Computed values

Compound & Symmetry & Functional & V/N [Å³ per atom] \\
\hline
Au1 F8 Sb1 & No. 2 & r²SCAN+D4 & 15.0 \\
cesium zinc antimonide CsZnSb$_2$ & No. 129 & r²SCAN+rVV10 & 33.8 \\
F1 Gd1 O6 U2 & No. 39 & r²SCAN & 12.3 \\
LiBCl4 & I-4 & r²SCAN+rVV10 & 22.1 \\